compound; symmetry; method; V/N [Å3/atom]
Tl2Hg2ZrI6; C2/m, #12; r2SCAN+rVV10; 40.0
YIn2Sc3O6; C2/m, #12; r2SCAN; 15.7
BaCuSb; P63/mmc, #194; CHGNet 0.3.0+D3(BJ) (machine-learned potential); 28.0
C18H16BNO4; Cc, #9; r2SCAN+rVV10; 9.3